Calculated properties

LDA predicts that rhombohedral AsBa₃Be₃H₃P₂ (space group No. 146) has a cell volume (hexagonal axes) of 602.5 Å³ and a number of atoms in the cell of 36.

PET-OMat-S (machine-learned potential) gives orthorhombic CoMoSi (space group No. 62) a cell volume V (Z = 4) of 151.3 Å³.

r2SCAN gives rhombohedral CrFe₈Sc₃ (space group No. 160) a cell volume V (hexagonal axes, 36 atoms) of 513.0 Å³.

SevenNet-l3i5 (machine-learned potential) predicts that tetragonal AlCo₂Ni (space group No. 139) has a unit cell volume (Z = 2) of 90.90 Å³ and a volume per atom of 11.36 Å³.

r2SCAN+rVV10 predicts that orthorhombic AlCl₄Rb (space group No. 62) has a unit cell volume (Z = 4) of 698.6 Å³ and a volume per atom of 29.11 Å³.

AM05 gives rhombohedral CoPd (space group No. 166) a cell volume V (hexagonal axes) of 76.04 Å³ and a number of atoms in the cell of 6.

PBEsol gives orthorhombic N₅Sc₃Y₂ (space group No. 71) a conventional cell volume (20 atoms) of 248.4 Å³ and a volume per atom of 12.42 Å³.

r2SCAN gives tetragonal AgLi₂S₄Sb (space group No. 82) a volume of the unit cell (16 atoms) of 362.9 Å³.

PBEsol predicts that Cd3S2Se (space group Immm) has a volume of the conventional unit cell of 245.5 Å³, a number of atoms in the cell of 12 and a volume per atom of 20.46 Å³.

r2SCAN+rVV10 gives GeTeSe (space group Cc) a cell volume of 368.3 Å³ and a number of atoms in the cell of 12.

r2SCAN predicts that tetragonal AlRh₄Sc₂Zn (space group No. 123) has a volume of the conventional unit cell of 118.2 Å³ and a number of formula units Z of 1.

r2SCAN gives tetragonal Al₅GaV₂ (space group No. 123) a cell volume of 115.4 Å³, a number of atoms in the cell of 8 and a volume per atom of 14.42 Å³.